* Pt5PdZn2 [Pbam], neutral Pt vacancy (VPt) (site 2 of 3), 32-atom simulation cell: DFT (r2SCAN) average outward relaxation of the first-neighbor shell around the defect -0.057 Å, greatest distance moved by any host atom 0.091 Å
* Sc2RhGa8 [P4/mmm], neutral Sc vacancy, 33-atom cell: DFT (r2SCAN) average outward relaxation of the first-neighbor shell around the defect -0.096 Å, greatest distance moved by any host atom 0.144 Å